First-principles data

formula, space group, theory, net moment [μB per formula unit]
In₂ZrSe₂, "P3̄m1, No. 164", r²SCAN+rVV10, 0.00